tetragonal Pd9PtSb2 (space group P4/mmm) / r2SCAN / Sb 5p PDOS per atom integrated over occupied states: 3.0 / occupied Sb 5p band centre relative to E_F: -4.83 eV